First-principles data

[r2SCAN] Sn2PbZnSeTe3 in Amm2, #38: mean distance from Sn to its 2 nearest neighbours = 2.925 Å